{"formula": "hexagonal GeO₂", "case": "N atom occupying an O lattice site complexed with a Hf atom occupying a Ge lattice site", "xc": "DFT-r2SCAN", "lowest energy found relative to the nearest pair (charge -1, 3.39 Å apart) [eV]": -0.75, "lowest energy found relative to the nearest pair (charge -1, 3.42 Å apart) [eV]": -1.19, "lowest energy found relative to the nearest pair (charge -1, 3.63 Å apart) [eV]": -0.63, "lowest energy found relative to the nearest pair (charge -1, 4.08 Å apart) [eV]": -0.57}
{"formula": "o-HfO₂", "sg": "Pca2₁, orthorhombic", "case": "Sc atom occupying a Hf lattice site complexed with a F atom occupying an O lattice site", "xc": "DFT-r2SCAN", "lowest energy found relative to the nearest pair (charge 0, 4.8 Å apart) [eV]": 0.32, "lowest energy found relative to the nearest pair (charge 0, 4.94 Å apart) [eV]": 0.32}
{"formula": "rhombohedral LaAlO₃", "case": "Si atom occupying an Al lattice site complexed with a Si atom occupying an Al lattice site", "xc": "DFT-r2SCAN", "lowest energy found relative to the nearest pair (charge +2, 5.36 Å apart) [eV]": -0.13, "lowest energy found relative to the nearest pair (charge +2, 5.37 Å apart) [eV]": -0.13}
{"formula": "ZB InP", "case": "Zn atom occupying an In lattice site complexed with a C atom occupying a P lattice site", "xc": "DFT-r2SCAN", "lowest energy found relative to the nearest pair (charge -2, 4.9 Å apart) [eV]": -0.31}
{"formula": "diamond-cubic Ge", "sg": "Fd-3m", "case": "As on Ge's site next to Sb on Ge's site", "xc": "DFT-r2SCAN", "lowest energy found relative to the nearest pair (charge +2, 4.01 Å apart) [eV]": -0.18, "lowest energy found relative to the nearest pair (charge +2, 4.71 Å apart) [eV]": -0.21, "lowest energy found relative to the nearest pair (charge +2, 5.68 Å apart) [eV]": -0.24}
{"formula": "wurtzite ZnO", "sg": "P6₃mc, hexagonal", "case": "S atom occupying an O lattice site complexed with a F atom occupying an O lattice site", "xc": "DFT-r2SCAN", "lowest energy found relative to the nearest pair (charge +1, 4.56 Å apart) [eV]": 0.02}